Calculated properties

Within r²SCAN, YScNb2O8 (I-4, #82) is found to have an ε(0) of 26.4.
Within PBEsol, ordered GaP0.5As0.5 (Cm, #8) (+2% biaxial strain in the (010) plane) (remark: doubtful) is found to have an ε(0) of 14.9.
AlBN2 (P-4m2) (-1.5% biaxial strain in the (110) plane) was studied in PBEsol, where its ε(0) equals 9.5.
Within r²SCAN, Zn3GaB6PO12 (R3m) is found to have an ε(0) of 7.8.